Within revTPSS, OsIrAl3 in Cmcm is found to have a heat of formation of -0.65 eV per atom.